Simulation summary

r2SCAN run on Cu2HgS4Si [Pmn2_1, No. 31] finished: elastic tensor component C44 = 26.2 GPa, elastic tensor component C55 = 26.8 GPa, elastic tensor component C66 = 27.2 GPa